{"compound": "ThCoGa", "space_group": "P-62m", "method": "DFT-r2SCAN", "net moment per formula unit [μB]": 0.00}